Within r2SCAN meta-GGA, monoclinic AgAsS$_{2}$ (C2/c) is found to have a 46 component of the elastic stiffness tensor in Voigt notation of -6.5 GPa. Within HSE06 hybrid DFT, a sulfur-on-germanium antisite in tetragonal GeSiS$_{4}$ (I$\bar{4}$) is found to have an ε(2+/1+) − E$_{v}$ of 0.59 eV, an E$_{c}$ − ε(2+/1+) of 2.99 eV, an ε(1+/0) − E$_{v}$ of 1.29 eV, a donor ionization energy (1+/0) of 2.29 eV, an acceptor ionization energy (0/1-) of 2.25 eV and an E$_{c}$ − ε(0/1-) of 1.33 eV. Within r²SCAN with HSE06 band edges, the YC$_{2}$–CdSe(10$\bar{1}$0) interface (remark: this method failed its lab check) is found to have a Schottky barrier Φ$_{n}$ of -0.42 eV and a Schottky barrier Φ$_{p}$ of 1.83 eV. Within r2SCAN meta-GGA, a neutral missing sulfur atom in triclinic PbK$_{2}$SSe (P$\bar{1}$) (30-atom cell, from the pure elements) is found to have an energy of formation of 2.53 eV. tetragonal CsClF (I4/mmm) was studied in HSE06+BSE, where its E$_{B}$ of the lowest-lying direct exciton equals 3.359 eV and its E$_{opt}$ (first bright exciton) equals 3.799 eV. Within r2SCAN meta-GGA, monoclinic intermetallic Pd$_{2}$Pt$_{8}$Cu (C2/m) is found to have a real dielectric function ε$_{1}$(633 nm) of -22 and an imaginary part of the dielectric function at 633 nm of 22. Within r2SCAN meta-GGA, Mg3Al14O24 (Cm) is found to have a highest linear electro-optical (Pockels) coefficient of 0.17 pm/V, a (n³r)_max of 0.88 pm/V and a largest electro-optic n³r normalised to the permittivity along the field of 0.10 pm/V. Within r²SCAN+rVV10, Sr2RhIrSi2 (P-4m2) is found to have an electronic DOS at the Fermi energy of 0.43 per eV per atom.